| compound | symmetry | functional | result |
|---|---|---|---|
| K₂Ca₃Si₃O₁₀ | P1̄ | hybrid DFT (HSE06) | cell volume V 496.1 Å³; number of atoms in the cell 36; volume per atom 13.78 Å³ |
| TlCa₂AsTe₄ | Cm | DFT (r2SCAN) | unit cell volume (Z = 2) 518.6 Å³ |
| Rb₄OCl₂ | I4/mmm | DFT (PBEsol) | unit cell volume 472.3 Å³; number of atoms in the cell 14 |
| Pt₄S₃Se₄Te | Pm | rev-vdW-DF2 | unit cell volume 257.8 Å³; number of atoms in the cell 12 |
| Y₂CoIn₈ | P4/mmm | SevenNet-0 (machine-learned potential) | conventional cell volume (11 atoms) 260.2 Å³ |
| ZrGeO₄ | Cmmm | MACE-MPA-0 (machine-learned potential) | unit cell volume 138.4 Å³; number of formula units Z 2; volume per atom 11.53 Å³ |
| NaPt3B | P6/mmm | PET-OMat-S (machine-learned potential) | volume of the unit cell (Z = 2) 151.3 Å³ |
| LaIrAsO | P4/nmm | DFT (PBEsol) | cell volume 140.7 Å³; number of atoms in the cell 8 |
| Ca₄Se₃SO₁₂ | Pm | DFT (PBE) | volume of the unit cell (20 atoms) 297.3 Å³ |
| AgPb₃ | Pm3̄m | DFT (r2SCAN) | unit cell volume (Z = 1) 110.4 Å³ |
| spinel MnFe₂O₄ | - | vdW-DF3-opt2 | unit cell volume (56 atoms) 586.3 Å³ |
| Y₂PTe₂Se | P3̄m1 | DFT (PBE) | cell volume 155.3 Å³; number of atoms in the cell 6 |